[PET-OMat-S (machine-learned potential)] orthorhombic Hf₃Co₄Ge₂Si₂ (space group Immm, no. 71): unit-cell volume = 314.8 Å³, number of atoms in the cell = 22, volume per atom = 14.31 Å³
[DFT (LDA)] tetragonal PrRu₂P₂ (space group I4/mmm, no. 139): volume of the conventional unit cell (10 atoms) = 159.2 Å³
[PET-MAD-S 1.6+D3(BJ) (machine-learned potential)] rhombohedral BiSbTe₃ (space group R3m, no. 160): volume of the unit cell (hexagonal axes, 15 atoms) = 508.8 Å³
[r²SCAN+rVV10] tetragonal BaGa₂Si₂Se₈ (space group P422, no. 89): unit cell volume (13 atoms) = 375.2 Å³
[SevenNet-0 (machine-learned potential)] geikielite (MgTiO3) (space group R-3): cell volume (hexagonal axes, 30 atoms) = 316.4 Å³, volume per atom = 10.55 Å³
[r²SCAN+rVV10] hexagonal K₃Al₂H₆F₃ (space group P6₃/m, no. 176): volume of the conventional unit cell (28 atoms) = 545.7 Å³
[r²SCAN+rVV10] monoclinic Li₄Zn₂AlSbS₈ (space group C2, no. 5): volume of the conventional unit cell = 652.5 Å³, number of atoms in the cell = 32
[DFT-r2SCAN] zinc telluride: unit-cell volume = 228.4 Å³, number of formula units Z = 4, volume per atom = 28.55 Å³
[SevenNet-0 (machine-learned potential)] D022 NbAl3 (space group I4/mmm): cell volume V (Z = 2) = 128.5 Å³
[DFT-r2SCAN] hexagonal KBaHg₆ (space group P6̄m2, no. 187): unit cell volume = 240.3 Å³, number of formula units Z = 1
[r²SCAN+U] monoclinic MnScTiO₅ (space group P2₁, no. 4): unit-cell volume (Z = 8) = 700.2 Å³
[DFT-HSE06] enargite Cu₃AsS₄: volume of the conventional unit cell = 295.4 Å³, number of formula units Z = 2, volume per atom = 18.46 Å³
[DFT-r2SCAN] orthorhombic NaOH·H₂O (space group Pbca, no. 61): cell volume V = 429.1 Å³, number of formula units Z = 8
[DFT-r2SCAN] U3Co2Ge7 (space group Cmmm): unit cell volume (Z = 2) = 435.8 Å³
[DFT-PBEsol] monoclinic V₉Nb₂ (space group C2/m, no. 12): conventional cell volume = 303.9 Å³, number of formula units Z = 2
[DFT-PBEsol] monoclinic ZrGeSi₄N₈ (space group Pm, no. 6): unit cell volume = 164.9 Å³, number of atoms in the cell = 14, volume per atom = 11.78 Å³
[DFT-PBE] MgS (space group P63mc): unit cell volume (Z = 4) = 184.4 Å³, volume per atom = 23.05 Å³
[r²SCAN+rVV10] monoclinic Ba₁₁Ca₆MgB₁₂N₂₄ (space group Cm, no. 8): cell volume = 1768 Å³, number of atoms in the cell = 108
[DFT-r2SCAN] orthorhombic TaNbMoMn (space group Imm2, no. 44): conventional cell volume = 123.7 Å³, number of atoms in the cell = 8
[DFT-r2SCAN] Heusler Ni2MnSn (space group Fm-3m): conventional cell volume (16 atoms) = 218.1 Å³, volume per atom = 13.63 Å³
[PET-MAD-S 1.6 (machine-learned potential)] monoclinic Mg₄CdZnO₆ (space group P2/m, no. 10): conventional cell volume (Z = 1) = 120.4 Å³, volume per atom = 10.03 Å³
[DFT-PBEsol] trigonal Zr₃O (space group P3̄1c, no. 163): unit cell volume (16 atoms) = 280.1 Å³
[PET-MAD-S 1.6 (machine-learned potential)] NbMoSi (space group Pnma): unit-cell volume (12 atoms) = 186.2 Å³
[DFT-r2SCAN] orthorhombic ordered Hf₁.₅Zr₀.₅Ni (space group Fmm2, no. 42): volume of the conventional unit cell = 428.6 Å³, number of atoms in the cell = 24
[DFT-PBEsol] rhombohedral Hf₂Mo₃Pt (space group R3̄m, no. 166): volume of the unit cell (hexagonal axes) = 311.0 Å³, number of atoms in the cell = 18
[DFT-PBEsol] tetragonal Y₂IrAgC (space group P4/mmm, no. 123): volume of the conventional unit cell = 94.14 Å³, number of formula units Z = 1
[DFT-PBEsol] cubic perovskite strontium stannate: cell volume (Z = 1) = 67.32 Å³
[DFT-r2SCAN] rhombohedral ordered Hg₀.₅Zn₀.₅Te (space group R3m, no. 160): unit cell volume (hexagonal axes) = 381.8 Å³, number of atoms in the cell = 12, volume per atom = 31.82 Å³
[DFT-PBE] gamma-CuI (space group F-43m): cell volume = 228.0 Å³, number of formula units Z = 4, volume per atom = 28.50 Å³
[r²SCAN+D4] orthorhombic ordered Au₃I₀.₅Br₁.₅ (space group Cmcm, no. 63): unit cell volume = 1098 Å³, number of atoms in the cell = 40
[DFT-PBEsol] orthorhombic ScPdAg (space group Fmm2, no. 42): cell volume = 206.0 Å³, number of formula units Z = 4, volume per atom = 17.17 Å³
[DFT-r2SCAN] Ca4SbAs (space group P4/mmm): unit-cell volume (6 atoms) = 184.7 Å³